* Au4RhMg2 (I4/mmm): r2SCAN ε1 at 633 nm -6.7, ε2 at 633 nm 17
* Ga3Pd4MgSr2 (P-4m2): r2SCAN ε1 at 633 nm -12, ε2 at 633 nm 10
* Au3Ag2Ba2 (Cmcm): r2SCAN ε1 at 633 nm -4.8, ε2 at 633 nm 14
* Al4CuRhY2 (Amm2): r2SCAN ε1 at 633 nm -1.0, ε2 at 633 nm 19
* Ca2Pt2In3Sn (Cm): r2SCAN ε1 at 633 nm -1.2, ε2 at 633 nm 17
* LaPtIn4 (Cmcm): r2SCAN ε1 at 633 nm -7.3, ε2 at 633 nm 23
* SnV4Nb (F-43m): r2SCAN ε1 at 633 nm -3.8, ε2 at 633 nm 25
* Zn8Ca (I4/mmm): r2SCAN ε1 at 633 nm -31, ε2 at 633 nm 21
* ZrMgSc (P4/nmm): r2SCAN ε1 at 633 nm -3.7, ε2 at 633 nm 22
* InCd2Pd3 (Cmmm): r2SCAN ε1 at 633 nm -7.3, ε2 at 633 nm 4.5
* SnIrSc (P-62m): r2SCAN ε1 at 633 nm 15, ε2 at 633 nm 15
* Au3La2Sb (Fmmm): r2SCAN ε1 at 633 nm 2.7, ε2 at 633 nm 17
* La2ScCu3Ge4 (P-4m2): r2SCAN ε1 at 633 nm 5.5, ε2 at 633 nm 20
* IrCa2Si2 (P4/mbm): r2SCAN ε1 at 633 nm 8.4, ε2 at 633 nm 13
* Al4Pd6Ca (P-6m2): r2SCAN ε1 at 633 nm -6.1, ε2 at 633 nm 14
* Zr3Hf3Sc (P63/m): r2SCAN ε1 at 633 nm 2.2, ε2 at 633 nm 27
* Ca2PtGa6 (P-3m1): r2SCAN ε1 at 633 nm -14, ε2 at 633 nm 20
* MoNb4Sb4 (I4/m): r2SCAN ε1 at 633 nm 4.3, ε2 at 633 nm 20
* InLa2Sb4 (P-4m2): r²SCAN+rVV10 ε1 at 633 nm 11, ε2 at 633 nm 13
* Pt3AuO6 (Cmmm): r2SCAN ε1 at 633 nm 11, ε2 at 633 nm 13
* GaRhRuTi (F-43m): r2SCAN ε1 at 633 nm 16, ε2 at 633 nm 26
* Y2PdSi (Amm2): r2SCAN ε1 at 633 nm 1.4, ε2 at 633 nm 18
* Ir2ScB2 (I4/mmm): r2SCAN ε1 at 633 nm 3.9, ε2 at 633 nm 13
* PdLaCa2Ba (P4/mmm): r2SCAN ε1 at 633 nm -4.1, ε2 at 633 nm 13